Computed values

| Compound | Space group | Case | Functional | Paramagnet's gap by DMFT [eV] | Paramagnet's largest lasting local moment along one axis by DMFT [μB] | Largest instantaneous local moment along one axis by DMFT [μB] |
|---|---|---|---|---|---|---|
| iron molybdenum nitride Fe2Mo3N6 | P-31m, No. 162 | double counting: fixed, kelvin: 600 | PBEsol+DMFT at 600 K with a fixed double counting, paramagnetic | 0.0 | 3.2 | 3.35 |